Task: estimate the PBE result for ordered Ta0.5Nb0.5P (space group P-6m2, hexagonal).
Answer: cell volume (4 atoms) 64.11 Å³

Q: What does PET-MAD-S 1.6 (machine-learned potential) give for RbTlIn2I4 (space group P2/m, monoclinic)?
A: The unit cell volume (8 atoms) is 355.3 Å³ and the volume per atom is 44.41 Å³.

Task: estimate the CHGNet 0.3.0+D3(BJ) (machine-learned potential) result for Cd2AsCl (space group R3m) (remark: doubtful: it relaxed to a cell whose proportions differ from the given one's by over 8%).
Answer: unit-cell volume (hexagonal axes) 337.0 Å³ and number of formula units Z 3

Task: estimate the r2SCAN result for Ti2ZnO (space group P63/mmc, hexagonal).
Answer: unit cell volume (8 atoms) 102.8 Å³

Task: estimate the HSE06 result for ordered BaSi0.25Ge0.75O3 (space group P1, triclinic).
Answer: unit cell volume (20 atoms) 339.2 Å³ and volume per atom 16.96 Å³

Task: estimate the r2SCAN+rVV10 result for K2TiTe2S (space group C2/c).
Answer: unit cell volume 791.3 Å³ and number of atoms in the cell 24

Q: What does HSEsol give for BaCu2Al (space group R-3m, rhombohedral)?
A: The volume of the unit cell (hexagonal axes) is 272.8 Å³ and the number of formula units Z is 3.

Q: What does r2SCAN+SOC give for SrAgPdGe2 (space group I-4m2)?
A: The unit cell volume (Z = 2) is 205.3 Å³ and the volume per atom is 20.53 Å³.

Q: What does MACE-MPA-0 (machine-learned potential) give for zinc metasilicate (ZnSiO3) (space group C2/m, monoclinic)?
A: The unit cell volume (Z = 4) is 197.8 Å³.

Task: estimate the PBEsol result for chalcopyrite CuGaS2 (space group I-42d).
Answer: volume of the unit cell 297.5 Å³ and number of formula units Z 4

Task: estimate the B3LYP+SOC result for ZnGa2SiP4 (space group I-42m, tetragonal).
Answer: cell volume V 327.2 Å³ and number of formula units Z 2

Task: estimate the PBEsol result for MgSn2Se2Te (space group P3m1, trigonal).
Answer: unit cell volume 157.4 Å³ and number of atoms in the cell 6

Q: What does PBEsol give for In5N2As3 (space group R3m, rhombohedral)?
A: The unit-cell volume (hexagonal axes, Z = 3) is 679.0 Å³ and the volume per atom is 22.63 Å³.

Task: estimate the rev-vdW-DF2 result for CaZnPH (space group R-3m, rhombohedral).
Answer: unit cell volume (hexagonal axes, Z = 6) 400.3 Å³

Task: estimate the SevenNet-l3i5+D3(BJ) (machine-learned potential) result for ZrO2 (space group Pca21).
Answer: unit-cell volume (12 atoms) 139.2 Å³ and volume per atom 11.60 Å³

Q: What does PET-MAD-S 1.6 (machine-learned potential) give for BaZnSn2 (space group Cmcm, orthorhombic)?
A: The conventional cell volume (Z = 4) is 466.3 Å³.